r2SCAN predicts that Mg5Sn2Si2 (Cmce) has a width of hyperbolic range of 0.41 eV and a mean interband ε2 from 800 to 2500 nm of 32. r2SCAN gives BaAuZn2Sn (I4mm) a width of hyperbolic range of 0.00 eV and a mean interband ε2 from 800 to 2500 nm of 18. r2SCAN predicts that SnPt₂Mg₆ (Immm, orthorhombic) has a width of hyperbolic range of 0.00 eV and a mean interband ε2 from 800 to 2500 nm of 63. r2SCAN gives LaRh2Zn3 (P6/mmm) a width of hyperbolic range of 0.00 eV and a mean interband ε2 from 800 to 2500 nm of 38.